DFT results

At the DFT-r2SCAN level, Cu2CdSiSe2S2 in Fmm2 (at 600 K) shows a cubic anharmonic force as a percentage of the harmonic force at classical thermal displacements of 29, a percentage contribution of four-phonon processes to the scattering of heat-carrying phonons of 29 and a wave-like tunneling share of κL in percent of 10.
At the r2SCAN shifted to the HSE06 gap level, Nb4Co5As5 in I-4 shows a theoretical energy difference ΔE (absorption onset minus band gap) of 0.18 eV, a direct absorption onset at α = 10 μm⁻¹ of 2.16 eV, a direct optical absorption coefficient α at λ = 589 nm of 6.8 per μm and an ideal solar cell efficiency for a 0.5 μm thick absorber with direct absorption only of 21.4 %.
At the r2SCAN+rVV10 level, Cu2Mg3(AsO4)3 in C2/c shows a ΔEf of -1.87 eV atom⁻¹.
At the DFT-r2SCAN level, La2ScInO in P4/mmm shows a La 5d PDOS per atom integrated over occupied states of 2.2, an occupied La 5d band center relative to the Fermi level of -1.79 eV, a La 4f PDOS per atom integrated over occupied states of 0.1, an occupied La 4f band center relative to the Fermi level of -1.87 eV, a Sc 3d PDOS per atom integrated over occupied states of 1.5 and an occupied Sc 3d band center relative to the Fermi level of -1.69 eV.
At the r2SCAN+rVV10 level, Cs2Gd2SeS3 in P3m1 shows an average volume per atom of 30.0 Å³ per atom.
According to r2SCAN+rVV10, CsKLi2Se2 in P4mm has an electron DOS mass mde of 0.32 m_e, a conduction-band effective DOS at 300 K of 4.5e+18 cm^-3, an energy separation to the next conduction band of 0.58 eV, a hole effective mass of 1.3 m_e, a DOS effective mass m*_DOS (holes) of 2.5 m_e and a 300 K effective density of valence-band states NV of 1e+20 cm^-3.
At the DFT-r2SCAN level, Ti3Ta2Ge3 in P6_3/mcm shows a PDOS(EF) of titanium 3d orbitals per eV per atom of Ti of 1.12, a PDOS(EF) of tantalum 5d orbitals per eV per atom of Ta of 0.69, a PDOS(EF) of germanium 4s orbitals per eV per atom of Ge of 0.012 and a PDOS(EF) of germanium 4p orbitals per eV per atom of Ge of 0.062.
According to DFT-r2SCAN, Ti3MoN5 in P-6m2 has a net magnetization of 0.00 μ_B/atom.
At the DFT-r2SCAN level, ScIr2O6 in P-31m shows an absolute value of eQV_zz/h at the oxygen nucleus of 4.52 MHz and a position of the highest-frequency peak in the oxygen NQR spectrum of 1.30 MHz.
According to DFT-r2SCAN, BiHfZrO6 in Cmm2 has an average atomic basin volume of bismuth from Bader analysis of 14.9 Å³, an average atomic basin volume of hafnium from Bader analysis of 10.2 Å³, an average atomic basin volume of zirconium from Bader analysis of 10.3 Å³ and an average atomic basin volume of oxygen from Bader analysis of 14.4 Å³.
At the r2SCAN+rVV10 with HSE06 band edges level, S vacancy in Ba2TiS4 in Pnma (site 8d at 0.17 0.51 0.65, in the growth that favours it most) (remark: further charges may be stable; From another starting structure this defect rearranged the whole cell, so a lower form exists, its energies are upper limits, and its levels may be wrong) shows an energy of defect formation with the Fermi level at the gap centre of 1.52 eV.
At the DFT-r2SCAN level, ZrVPd6 in P4/mmm shows a net magnetization of 0.21 μ_B/atom.
According to r2SCAN+rVV10, Mn2HfSe4 in P4_122 has a density of 6.06 g/cc, a formation energy with respect to competing phases of 47 meV/atom and a cohesive energy per atom of 4.64 eV atom⁻¹.
At the DFT-HSE06 level, a Fe-for-Zr substitution (Fe_Zr) in orthorhombic calcium zirconium trioxide shows a (-2/-1) charge transition level above the VBM of 3.81 eV and a (-2/-1) charge transition level below the CBM of 1.85 eV.
According to r2SCAN with HSE06 band edges, Li on Sr's site in BaSr2MgSi2O8 in P-3m1 (remark: further charges may be stable) has a (-1/0) charge transition level above the VBM of 1.33 eV and a (-1/0) charge transition level below the CBM of 5.33 eV.
At the DFT-r2SCAN level, Y2MnGa10 in I4/mmm shows an yttrium site moment of -0.07 Bohr magnetons and a manganese site moment of 2.89 Bohr magnetons.